Simulation summary

Ga3Y4BN8 [P3m1]
functional: r2SCAN meta-GGA
electron band mass: 0.18 mₑ

francium potassium phosphide Fr4KP4 [Cm]
functional: r2SCAN+rVV10
electron band mass: 1.10 mₑ

Ca2MnIrO6 [P21/m]
functional: r2SCAN+U
electron band mass: 2.20 mₑ

K2NaCrH6 [Fm-3m]
functional: r2SCAN meta-GGA
electron band mass: 0.87 mₑ

scandium aluminum gallium nitride Sc3Al2GaN6 [P3m1]
functional: HISS
electron band mass: 0.31 mₑ

calcium cadmium iridium oxide Ca2CdIrO6 [R-3]
functional: r2SCAN meta-GGA
electron band mass: 2.60 mₑ

Ca4Sb2S [I4/mmm]
functional: DFT-LDA
electron band mass: 0.28 mₑ

SrCaSF2 [I4mm], superlattice with 1/1 periodicity
functional: r2SCAN meta-GGA
electron band mass: 0.77 mₑ